Simulation summary

Compound; Space group; Method; Incompressibility [GPa]
CsBa2SnS4Cl; I4/mcm; r²SCAN+rVV10; 35